| crystal | space group | functional | result |
|---|---|---|---|
| Sc4ZnSnN2 | P-6m2 | r²SCAN | 5p-projected electron count per Sn site in the occupied bands 2.9; occupied Sn 5p band centre relative to E_F -3.00 eV; 2p-projected electron count per N site in the occupied bands 4.2; occupied N 2p band centre relative to E_F -4.21 eV |
| Gd4Si5Zn3 | Pmm2 | r²SCAN | 3p-projected electron count per Si site in the occupied bands 3.2; occupied Si 3p band centre relative to E_F -3.26 eV |
| Br2GeLi6O4 | F-43m | r²SCAN | 4s-projected electron count per Ge site in the occupied bands 0.5; occupied Ge 4s band center relative to the valence band maximum -5.92 eV; 4p-projected electron count per Ge site in the occupied bands 1.0; occupied Ge 4p band center relative to the valence band maximum -3.16 eV; 2p-projected electron count per O site in the occupied bands 5.3; occupied O 2p band center relative to the valence band maximum -1.42 eV |
| Ge2La6STe3 | C2/m | r2SCAN+rVV10 | 3p-projected electron count per S site in the occupied bands 4.6; occupied S 3p band centre relative to E_F -4.44 eV |